We ran r2SCAN+rVV10 on SbAs2Se6 (C2/c) and found that its formation energy is -0.05 eV per atom.
We ran HSE06 on paramontroseite O2V and found that its formation energy is -2.54 eV per atom. Measurements on V2O4 (P21/c) find a formation enthalpy of -344 kcal/mol (298 K).
We ran r²SCAN on FrCsPtH2 (P4/nmm) and found that its formation energy is -0.37 eV per atom.
When W6B4C (Pbam) is calculated with r²SCAN, the formation energy is -0.25 eV per atom.
When Hg4SnSe2Te3 (Imm2) is calculated with GAM (remark: doubtful: it includes the strain energy of another functional's geometry), the formation energy is 0.13 eV per atom.
We ran r2SCAN+U+rVV10 on La4O8Pt (C2/m, No. 12) and found that its formation energy is -3.05 eV per atom.
When Ag2Mg5Ni (Pbam, No. 55) is calculated with r²SCAN, the formation energy is -0.11 eV per atom.
We ran r²SCAN on half-Heusler YPdSb (F-43m) and found that its formation energy is -1.26 eV per atom.
When KO3Ru (P63/mmc, No. 194) is calculated with r²SCAN, the formation energy is -1.42 eV per atom.
When Ga2Mg3O6 (R3m, No. 160) is calculated with PBEsol+D3(BJ), the formation energy is -2.40 eV per atom.
When O8Pt4Zn (R-3m, No. 166) is calculated with WC (remark: doubtful: it includes the strain energy of another functional's geometry), the formation energy is -0.52 eV per atom.
When Na3InCr2S6 (C2/m) is calculated with r²SCAN, the formation energy is -1.20 eV per atom.
We ran r2SCAN+rVV10 on Fr4NpO5 (I4, No. 79) and found that its formation energy is -2.25 eV per atom.
We ran r²SCAN on MgSc3 (P4/mmm, No. 123) and found that its formation energy is 0.00 eV per atom.
We ran BEEF-vdW on Hf3PtS4Te4 (R3m, No. 160) (remark: doubtful: it includes the strain energy of another functional's geometry) and found that its formation energy is -0.97 eV per atom.
When Ba8IrPtAu2 (P2/m) is calculated with r²SCAN, the formation energy is -0.54 eV per atom.